Computed values

We ran r²SCAN on monoclinic DyNbO4 and found that its electronic contribution to the dielectric constant is 4.50, its lattice contribution to the permittivity ε_latt is 14.9, its n is 2.12, its birefringence magnitude is 0.114, its sub-bandgap reflectance is 0.129 and its clamped-ion polarisability is 9.45 Å³ per formula unit. When Ag2Zn(SCN)4 in C2/c is calculated with r²SCAN, the me* along b is 0.89 m_0, the me* along c is 0.94 m_0 and the electron effective mass perpendicular to the bc plane is 24 m_0.